compound; symmetry; system; method; result
SnSbBS₄; No. 4; (001) slab, terminated by SbS over BS, from the bulk band edges; HSE06 hybrid DFT; surface ionisation energy 5.67 eV
Hf₃Au₂Al₄; No. 12; -; r2SCAN meta-GGA; "elastic stiffness constant C44 87.9 GPa; elastic stiffness constant C55 55.8 GPa; elastic stiffness constant C66 78.3 GPa; elastic stiffness constant C15 -13.7 GPa; elastic stiffness constant C25 2.4 GPa; elastic stiffness constant C35 -21.7 GPa"
W₂Cr₃Ge; No. 166; -; r2SCAN meta-GGA; "average Bader charge of W 0.06 e; average Bader charge of Cr 0.23 e; average Bader charge of Ge -0.80 e"
YZrIn2; P4/mmm; -; r2SCAN meta-GGA; "L* value 75; a* value 0.00; CIE 1976 b* coordinate 1; CIELAB chroma 1"